* rhombohedral Mg6RhGa12 intermetallic (R-3, rhombohedral): r²SCAN ratio of absorption cross-section to particle volume for a small sphere suspended in water at wavelengths of 400 to 700 nm 8.2 μm²/μm³, ratio of absorption cross-section to particle volume for a small sphere suspended in water at wavelengths of 700 to 1350 nm 2.1 μm²/μm³
* tetragonal YMgGa6 intermetallic (P4/mmm, tetragonal): r²SCAN ratio of absorption cross-section to particle volume for a small sphere suspended in water at wavelengths of 400 to 700 nm 6.8 μm²/μm³, ratio of absorption cross-section to particle volume for a small sphere suspended in water at wavelengths of 700 to 1350 nm 2.0 μm²/μm³
* rhombohedral NaYbSe2 (sodium ytterbium selenide) (R-3m, rhombohedral): r²SCAN ratio of absorption cross-section to particle volume for a small sphere suspended in water at wavelengths of 400 to 700 nm 2.6 μm²/μm³, ratio of absorption cross-section to particle volume for a small sphere suspended in water at wavelengths of 700 to 1350 nm 10 μm²/μm³
* orthorhombic ScHf2Rh5 intermetallic (Pbam, orthorhombic): r²SCAN ratio of absorption cross-section to particle volume for a small sphere suspended in water at wavelengths of 400 to 700 nm 12 μm²/μm³, ratio of absorption cross-section to particle volume for a small sphere suspended in water at wavelengths of 700 to 1350 nm 4.6 μm²/μm³
* rhombohedral Sc8PTe4S3 (R-3m, rhombohedral): r²SCAN ratio of absorption cross-section to particle volume for a small sphere suspended in water at wavelengths of 400 to 700 nm 19 μm²/μm³, ratio of absorption cross-section to particle volume for a small sphere suspended in water at wavelengths of 700 to 1350 nm 11 μm²/μm³
* La4Y3Mg (P4/mmm): r²SCAN ratio of absorption cross-section to particle volume for a small sphere suspended in water at wavelengths of 400 to 700 nm 18 μm²/μm³, ratio of absorption cross-section to particle volume for a small sphere suspended in water at wavelengths of 700 to 1350 nm 4.9 μm²/μm³
* monoclinic Au3Sn4 intermetallic (C2/m, monoclinic): r²SCAN ratio of absorption cross-section to particle volume for a small sphere suspended in water at wavelengths of 400 to 700 nm 11 μm²/μm³, ratio of absorption cross-section to particle volume for a small sphere suspended in water at wavelengths of 700 to 1350 nm 2.7 μm²/μm³
* rhombohedral LiPtF6 (lithium platinum fluoride) (R-3, rhombohedral): r²SCAN ratio of absorption cross-section to particle volume for a small sphere suspended in water at wavelengths of 400 to 700 nm 10 μm²/μm³, ratio of absorption cross-section to particle volume for a small sphere suspended in water at wavelengths of 700 to 1350 nm 0.13 μm²/μm³